{"compound": "tetragonal WSrO4", "method": "LDA", "conventional cell volume [Å³]": 328.8, "number of atoms in the cell": 24, "volume per atom [Å³]": 13.70}
{"compound": "ordered Sn0.25Ge0.75", "space_group": "P3m1", "method": "PBE", "conventional cell volume (8 atoms) [Å³]": 215.9, "volume per atom [Å³]": 26.99}
{"compound": "Cu2MnIn", "space_group": "Fm-3m", "method": "r²SCAN", "conventional cell volume (16 atoms) [Å³]": 235.0}
{"compound": "InPt5Pd2", "space_group": "I4/mmm", "method": "LDA+SOC", "conventional cell volume [Å³]": 240.0, "number of formula units Z": 2, "volume per atom [Å³]": 15.00}
{"compound": "NiAs-type TiSe", "method": "r²SCAN", "conventional cell volume [Å³]": 72.24, "number of formula units Z": 2}
{"compound": "Cu5O5N", "space_group": "P-1", "method": "r2SCAN+U+rVV10", "conventional cell volume (Z = 4) [Å³]": 486.2}
{"compound": "orthorhombic PbCsBr3", "method": "optB88-vdW", "remark": "it relaxed far from the starting structure", "conventional cell volume (Z = 4) [Å³]": 793.2, "volume per atom [Å³]": 39.66}
{"compound": "LaYCo", "space_group": "Immm", "method": "PET-OMat-S (machine-learned potential)", "conventional cell volume (12 atoms) [Å³]": 314.6}
{"compound": "rock-salt GeS", "space_group": "Fm-3m", "method": "MACE-MPA-0 (machine-learned potential)", "conventional cell volume (8 atoms) [Å³]": 162.5, "volume per atom [Å³]": 20.31}
{"compound": "Sr4SiGeO8", "space_group": "F222", "method": "r2SCAN+D3(BJ)-ATM", "conventional cell volume (56 atoms) [Å³]": 864.7}
{"compound": "potassium silver gold selenide K2AgAuSe2", "space_group": "Amm2", "method": "HISS", "conventional cell volume (12 atoms) [Å³]": 333.0}
{"compound": "intermetallic NbIr", "space_group": "P4/mmm", "method": "r²SCAN", "conventional cell volume (Z = 1) [Å³]": 31.68, "volume per atom [Å³]": 15.84}